Calculated properties

[PBE] RhIr3 in Pm-3m: cell volume per atom = 14.3 Å3/atom
[VASP (PBE+U)] C dopant in Al9Ga27N36: trap energy E_T − E_V = 1.055 eV, log10 of the capture coefficient for holes = -7.35 cm³/s, temperature of the DLTS peak = 488 K, radiative electron capture coefficient = 0.406 10⁻¹³ cm³/s
[r2SCAN] W3MgN6 in P63/mmc (remark: without LO-TO splitting): ω_max(Γ) = 1084 cm^-1
[PBE] PtZnSe2 in P-3m1: formation energy from the elements = -0.18 eV atom⁻¹
[r²SCAN+rVV10] PbTl4RhPr in P4/mmm: formation energy from the elements = -0.28 eV atom⁻¹
[r2SCAN] TaCuS3 in Pnma, NM calculation: shear modulus = 28 GPa, modulus of elasticity in tension = 71 GPa
[mBJ] O3-type sodium cobalt oxide, (0001)-plane biaxial strain: +0.5%: theoretical bandgap energy = 3.96 eV
[GFN1-xTB (tight binding)] osbornite (titanium mononitride), [110] axis strained uniaxially by -3.6%: lowest optical phonon frequency at Γ (imaginary shown as negative) = 256.4 cm^-1
[PET-OMat-S (machine-learned potential)] TiVSi4 in Amm2, -3% uniaxial strain along [001]: total energy per atom referenced to zero strain = 6.700 meV/atom, axial stress under uniaxial loading (tensile positive) = -5.357 GPa
[r²SCAN+U] BaLaNiRuO6 in Cm: crystal density = 7.01 g/cm3
[r2SCAN] zirconium thallium carbide MAX phase: cell volume per atom = 18.6 Å3/atom
[r2SCAN] In2BaTe4 in I-42d: net magnetic moment μ = 0.00 μB/atom